Computed values

Task: estimate the HSE06 result for NaAgCuAuS2 [I-4m2].
Answer: magnetic moment 0.00 μB/formula unit

Q: What does r²SCAN+U+rVV10 give for CaCo2Mn4O12 [P1]?
A: The magnetic moment is 12.00 μB/formula unit.

Task: estimate the LAK result for CsCl-type PdMn (remark: other calculations of this phase find no net moment).
Answer: net magnetic moment 4.48 μB per formula unit

Task: estimate the rev-vdW-DF2 result for NO3Cl [Cmc2_1].
Answer: total magnetic moment per formula unit 0.00 μ_B

Task: estimate the PBE result for Cs2Au2Si [Fd-3m].
Answer: total spin moment 0.00 μB/formula unit

Q: What does r2SCAN give for CsTa14Nb4W4As4 [P4/mmm]?
A: The magnetic moment is 0.00 μB per formula unit.

Q: What does r2SCAN give for LuCo5 [P6/mmm]?
A: The magnetic moment is 7.99 μB/formula unit.

Q: What does HSE06 give for CaBe2Se3 [Cc]?
A: The total spin moment is 0.00 μB/formula unit.

Task: estimate the r2SCAN result for Ca2Ta6C7 [P-3m1].
Answer: total spin moment 0.00 μB per formula unit

Q: What does HSE06 give for ZnO [Immm]?
A: The magnetic moment per formula unit is 0.00 μB.

Q: What does r2SCAN give for K3Cu3MnF12 [C2/c]?
A: The magnetic moment is 0.00 μB/formula unit.

Task: estimate the r2SCAN result for Sc2TiVC4 [Pmmn].
Answer: total spin moment 0.00 μB per formula unit

Task: estimate the r2SCAN result for rock-salt SnTe [Fm-3m].
Answer: magnetic moment per formula unit 0.00 μB

Task: estimate the r²SCAN+U+rVV10 result for CsCrCl3 [Cmcm].
Answer: total magnetic moment 0.00 μB per formula unit

Task: estimate the r2SCAN result for RbBiF6 [R-3].
Answer: magnetic moment per formula unit 0.00 μB

Task: estimate the rev-vdW-DF2 result for HfZrVS6 [P3m1] (remark: another spin order may be lower).
Answer: total spin moment 1.00 μB per formula unit

Task: estimate the r2SCAN result for PrTeCl [P4/nmm] (remark: other calculations of this phase find no net moment).
Answer: magnetic moment 2.00 μB/formula unit

Task: estimate the AM05 result for Ti3PdPt2In3 [P-6] (remark: another spin order may be lower).
Answer: total magnetic moment per formula unit 0.82 μB

Q: What does r2SCAN give for HfAs2O6F2 [P-3]?
A: The magnetic moment is 0.00 μB/formula unit.

Task: estimate the optB88-vdW result for crednerite CuMnO2 (remark: in its own antiferromagnetic order).
Answer: magnetic moment per formula unit 0.00 μB

Q: What does r2SCAN give for FeNbMoO7 [P6_3]?
A: The total moment μ_tot is 0.00 μB per formula unit.

Task: estimate the r2SCAN result for Nb10V14InSn7H2 [Cmmm].
Answer: net moment 0.00 μB/formula unit

Q: What does PW91 give for Ni4SiGeO8 [F-43m] (remark: another spin order may be lower)?
A: The net moment per formula unit is 8.00 μB.

Task: estimate the r2SCAN result for MnNiZn6 [I4/mmm].
Answer: magnetic moment 0.00 μB per formula unit